Calculated properties

β-FeMoO₄ (#12) by r2SCAN+U => calculated density 4.33 g/cm^3, formation energy ΔE_cp relative to the most competing phases 19 meV atom⁻¹; vs observed: density 4.368 g/cm³ (β (MnMoO4 type, monoclinic), X-ray density)
In₃AlP₃As (#25) by DD-RSH-CAM => calculated electronic band gap 1.58 eV
ordered Mg₀.₂₅Cd₀.₇₅S (#215) by r2SCAN and r2SCAN+rVV10 => largest component of the Pockels tensor 2.78 pm/V, max. electro-optic FOM (n³r) 30.5 pm/V, max. EO figure of merit n³r/ε_r (ε_r parallel to the field) 3.78 pm/V, refractive index n 2.224
Y2Rh4Al3Ga (Amm2) by PET-MAD-S 1.6 (machine-learned potential) => aggregate shear-wave velocity V_S 2.635 km s⁻¹, Debye temperature derived from elastic moduli 337.6 K
C₁₄H₁₃N₂O₆V (#2) by r2SCAN+rVV10 shifted to the HSE06 gap => calculated absorption edge offset above E_g 0.03 eV, absorption threshold for vertical transitions at α = 10 μm⁻¹ 2.89 eV, optical absorption coefficient for vertical transitions at a wavelength of 589 nm 0.00 per μm, maximum theoretical PV efficiency for a 0.5-micrometer-thick absorber (direct absorption only) 18.4 %
ordered ScAl₀.₂₅Ga₀.₇₅ (#8) by r²SCAN => lowest ω_opt(Γ) (< 0 if imaginary) 29.29 1/cm
ZrCuAs₂ (#129) by r²SCAN => resistivity–mean free path product along the worst axis 41.6 ×10⁻¹⁶ Ω m²
ferrobustamite (Ca₅FeSi₆O₁₈) by r2SCAN+U => Ca rms displacement from equilibrium along a, ⟨u_a²⟩^(1/2), at 298 K 0.077 Å, Ca rms displacement from equilibrium along b, ⟨u_b²⟩^(1/2), at 298 K 0.085 Å, √⟨u_c²⟩ of Ca at 298 K 0.082 Å, Fe rms displacement from equilibrium along a, ⟨u_a²⟩^(1/2), at 298 K 0.073 Å, Fe rms displacement from equilibrium along b, ⟨u_b²⟩^(1/2), at 298 K 0.080 Å, √⟨u_c²⟩ of Fe at 298 K 0.081 Å